magnesium cobalt fluoride (MgCoF$_{4}$) in I4$_{1}$md, #109 by GW (G0W0 from r2SCAN) -> calculated E$_{gap}$ 6.5 eV
intermetallic Sr$_{4}$MgAu in P2$_{1}$/m, #11 by DFT-r2SCAN -> calculated E$_{gap}$ 0.0 eV
sodium mercury bromide (NaHgBr$_{3}$) in P-1, #2 by r2SCAN+rVV10 -> atomic volume 30 A^3/atom
intermetallic ScMnRu$_{2}$ in P4/mmm, #123 by DFT-r2SCAN -> unscreened Drude plasma energy 5.93 eV, smallest eigenvalue of the unscreened plasma frequency tensor 5.77 eV, lowest plasmon energy ħω_pl 11.06 eV, LSPR quality factor −ε′/ε″ (λ = 633 nm) 0.09, solar absorptance of an opaque sample 39 %, visible light transmission (VLT) through a 10 nm film 25 %
strontium copper germanide (Sr$_{2}$CuGe$_{3}$) in Fmmm, #69 by DFT-r2SCAN -> maximum phonon energy 32 meV
YRh$_{2}$B$_{2}$C in I4/mmm, #139 by DFT-r2SCAN -> imaginary dielectric function ε$_{2}$ (interband only) at 0.5 eV 21, imaginary dielectric function ε$_{2}$ (interband only) at 0.75 eV 24, imaginary dielectric function ε$_{2}$ (interband only) at 1 eV 26, imaginary dielectric function ε$_{2}$ (interband only) at 1.25 eV 22, imaginary dielectric function ε$_{2}$ (interband only) at 1.5 eV 19, imaginary dielectric function ε$_{2}$ (interband only) at 2 eV 18
potassium calcium molybdenum chloride (KCaMoCl$_{6}$) in P-31c, #163 by r2SCAN+U+rVV10 -> electric field gradient V$_{zz}$ at K -0.41 ×10²¹ V/m², EFG asymmetry (K) 0.00, modulus of the potassium nuclear quadrupole coupling e²Qq/h 0.600 MHz, highest K NQR frequency 0.300 MHz, electric field gradient V$_{zz}$ at Ca 0.99 ×10²¹ V/m², EFG asymmetry (Ca) 0.00
Np2H2Br3Cl in P3m1 by r2SCAN+rVV10 -> N$_{V}$ (300 K) 1.4e+21 cm⁻³, E(VB) − E(VB−1) in the spin channel of the valence-band maximum 0.00 eV, energy spacing ΔE between the α- and β-spin valence-band tops 0.19 eV
intermetallic Ni$_{2}$CuAl$_{3}$ in Cmmm, #65 by DFT-r2SCAN -> a 4.070 Å, b-axis lattice constant 12.22 Å, lattice constant c 2.914 Å, volumetric mass density 6.000 g/cm^3, average nearest-neighbor distance 2.481 Å, min. Al–1NN distance 2.472 Å
Ca$_{2}$N$_{2}$Se in P-1, #2 by DFT-r2SCAN -> number of 2p electrons per nitrogen atom in filled states 3.8, normalized first moment of the occupied N 2p projected density of states about the VBM -5.25 eV, number of 4p electrons per selenium atom in filled states 5.4, normalized first moment of the occupied Se 4p projected density of states about the VBM -2.52 eV
intermetallic IrGaAl$_{2}$ in Cmcm, #63 by DFT-r2SCAN -> elastic stiffness C11 140 GPa, elastic stiffness C12 137 GPa, elastic stiffness C13 104 GPa, elastic stiffness C22 204 GPa, elastic stiffness C23 68.4 GPa, elastic stiffness C33 230 GPa
vanadium zinc nitride (V$_{3}$Zn$_{2}$N) in P4$_{1}$32, #213, mobile holes (h⁺) by r2SCAN with spin–orbit coupling (remark: The undoped crystal's own electrons and holes change the coefficient by 10 μV/K or more up to 10²¹ per cm³ at 300 K, up to 10²¹ at 600 K and up to 10²¹ at 900 K, and the second set's often at heavier doping and lower temperature too. Those values, of which some even have their sign reversed, hang on the overlap, and on giving electrons and holes the same relaxation time. r2SCAN can close a real gap. HSE06 gives these bands no gap) -> maximum power factor divided by relaxation time at 300 K 0.15 ×10¹⁰ W/(m K² s), maximum power factor divided by relaxation time at 600 K 0.45 ×10¹⁰ W/(m K² s), maximum power factor divided by relaxation time at 900 K 2.3 ×10¹⁰ W/(m K² s)
intermetallic La$_{2}$Zn$_{2}$Ga in Cmmm, #65 by DFT-r2SCAN -> ⟨V$_{Bader}$⟩(La) 24.2 Å3, ⟨V$_{Bader}$⟩(Zn) 21.6 Å3, ⟨V$_{Bader}$⟩(Ga) 28.3 Å3
Fd-3m Ge(100) on Fd-3m ZnCr2O4(100) by r2SCAN+rVV10 -> closest atomic contact across the interface 1.82 Å, interfacial dipole energy -0.620 eV
calcium niobium oxide (CaNbO$_{4}$) in P-1, #2, free carriers (electrons) by r2SCAN with spin–orbit coupling -> maximum power factor divided by relaxation time at 300 K 11 ×10¹⁰ W/(m K² s), maximum power factor divided by relaxation time at 600 K 15 ×10¹⁰ W/(m K² s), maximum power factor divided by relaxation time at 900 K 16 ×10¹⁰ W/(m K² s)
Sc$_{4}$PSe$_{3}$ in I4/mmm, #139 by DFT-r2SCAN -> elastic stiffness C11 219 GPa, elastic stiffness C12 29.1 GPa, elastic stiffness C13 33.4 GPa, elastic stiffness C33 178 GPa, elastic stiffness C44 39.6 GPa, elastic stiffness C66 41.7 GPa